First-principles data

triclinic C38H18O12S2 (P-1, triclinic) by r2SCAN+rVV10 -> volume of the unit cell (70 atoms) 668.5 Å³
monoclinic Fe2Co4Pd3Pt3 (Cm, monoclinic) by EAM (force field) -> volume of the unit cell (24 atoms) 313.7 Å³
triclinic Pb7HTe7 (P1, triclinic) by r2SCAN+rVV10 -> volume of the unit cell (15 atoms) 488.6 Å³
Hf2RuPd (P4/mmm) by PET-OMat-S (machine-learned potential) -> volume of the unit cell (Z = 1) 70.94 Å³
cotunnite-type calcium dihydride (Pnma, orthorhombic) by HSE -> volume of the unit cell (Z = 4) 142.6 Å³
YSc2In3N6 (P-3m1) by r²SCAN -> volume of the unit cell 150.4 Å³, number of formula units Z 1, volume per atom 12.53 Å³
rhombohedral SrTi(BO3)2 (R-3c, rhombohedral) by r²SCAN -> volume of the unit cell (hexagonal axes, Z = 6) 677.4 Å³
AgBi3O6 (P2/m) by HSE -> volume of the unit cell 153.7 Å³, number of formula units Z 1, volume per atom 15.37 Å³